Q: What does r2SCAN+rVV10+SOC give for a (100)-oriented surface of HfNiSi₃ (Cmmm) (7.7 Å film)?
A: The work function is 4.6 eV.

Q: What does PET-OMat-S (machine-learned potential) give for VMoB₂ (Cm)?
A: The atomic volume is 10 Å3/atom.

Task: estimate the DFT (r2SCAN) result for FePd2Zn (P4/mmm).
Answer: avg. Im ε_inter for λ from 800 to 2500 nm 25

Task: estimate the r2SCAN+rVV10 result for GdCl3 (Cmcm).
Answer: average QTAIM charge of Gd 2.11 e and average QTAIM charge of Cl -0.70 e

Task: estimate the hybrid DFT (HSE06) result for YNbRh₂Sb₂ (Pmn2₁).
Answer: ε_inf 15.5, index of refraction (n) 3.94, refractive index anisotropy (Δn) 0.012, R (below Eg) 0.354 and electronic polarizability 25.2 Å³ per formula unit

Q: What does DFT (r2SCAN) give for MnRh2Ga (Fm-3m) (spins parallel)?
A: The computed band gap is 0.0 eV.

Q: What does r2SCAN+rVV10 give for La₂AsICl (P3m1)?
A: The atomic volume is 33 Å3/atom.

Task: estimate the vdW-DF result for LiRuIn₂ (Fm3̄m).
Answer: softest optical mode frequency at q = 0 (negative if unstable) 126.6 1/cm